First-principles data

crystal, symmetry, case, functional, remark, result
InAl₃P₂Sb₂, P3m1, "neutral antimony antisite on the indium site, 32-atom simulation cell, with respect to the elemental phases", hybrid DFT (HSE06), doubtful: it includes the strain energy of another functional's geometry, E_f 2.3 eV
HfZr₂N₄, Pnma, -, hybrid DFT (HSE06), -, calculated band gap E_g 0.8 eV
ZrRuRhGa, F-43m, -, hybrid DFT (HSE06), -, incompressibility 212 GPa
zinc-blende InP, F4̄3m, phosphorus antisite on the indium site complexed with a carbon-for-phosphorus substitution, hybrid DFT (HSE06), -, binding energy E_b for E_F at the VBM (positive if bound) 0.92 eV; binding energy E_b for E_F at midgap (positive if bound) 0.92 eV; binding energy E_b for E_F at the CBM (positive if bound) 0.39 eV; binding energy E_b for neutral pair from neutral constituents (positive if bound) 1.71 eV